formula  space group  system  method  remark  result
BaPbAl₄O₈  #6  -  DFT (r2SCAN)  doubtful  me* 4.24 mₑ
4H-silicon carbide  -  S–S complex (SC–SC)  DFT (r2SCAN)  -  triple donor level (+3/+2) above Ev 1.48 eV; double donor level (+2/+1) above Ev 2.03 eV; donor level (+1/0) above Ev 2.30 eV
Pb5ZnGa6S15  Ama2  -  DFT (r2SCAN)  -  hole effective mass along the a axis 1.3 mₑ; m*h,∥c 3.3 mₑ; mh* along b 6.7 mₑ
Heusler Co₂MnSi  -  isolated S solute atom  DFT (r2SCAN)  it replaces Si  solution enthalpy at the solid solubility limit 2.32 eV; volume change 1.6 Å³ per solute atom